DFT results

[DFT (r2SCAN)] tetragonal Pt2Si: density of electronic states at εF = 0.23 per eV per atom
[r²SCAN with HSE06 band edges] ordered ZnSe0.875S0.125 (space group F-43m), point defect V_Zn, 16e (0.62, 0.62, 0.62), under optimal growth conditions for forming this defect: formation energy E_f of the defect with charge +2 for a Fermi level at the top of the valence band = 1.84 eV, formation energy E_f of the defect with charge +1 for a Fermi level at the top of the valence band = 2.96 eV, formation energy E_f of the defect with charge 0 for a Fermi level at the top of the valence band = 2.42 eV, formation energy E_f of the defect with charge -1 for a Fermi level at the top of the valence band = 2.48 eV, formation energy E_f of the defect with charge -2 for a Fermi level at the top of the valence band = 3.48 eV